Computed values

According to DFT-PBEsol, Ni$_4$GaGe$_3$ in Im$\bar{3}$m has a lowest q = 0 optical phonon frequency ν$_{opt}$ (minus sign if imaginary) of 27.19 cm⁻¹.

At the r²SCAN with HSE06 band edges level, Fe on Sb's site in Sb2O3 in Pccn (remark: further charges may be stable) shows a N$_{unpaired}$ (q = +1) of 4, a N$_{unpaired}$ (q = -1) of 4 and a N$_{unpaired}$ (q = -2) of 3.

At the DFT-r2SCAN level, Ta5Cu3 in I4/mcm shows a calculated bandgap energy of 0.00 eV.

At the DFT-r2SCAN level, Hf$_4$ZnGe in P4/mcc shows a main component V$_{zz}$ of the EFG tensor at Hf of -8.90 ×10²¹ V/m², a hafnium electric field gradient (EFG) asymmetry parameter of 0.96, an absolute value of the nuclear quadrupole coupling constant of hafnium of 725 MHz, a highest NQR transition frequency for Hf of 140 MHz, a main component V$_{zz}$ of the EFG tensor at Zn of 6.36 ×10²¹ V/m² and a zinc electric field gradient (EFG) asymmetry parameter of 0.00.